Calculated properties

[r²SCAN] Cu2Te5Zr2 (P-3m1): net magnetic moment = 0.0 μB/atom
[GGA-PBE] CsF6KPb2 (Fm-3m): net magnetic moment = 0.0 μB/atom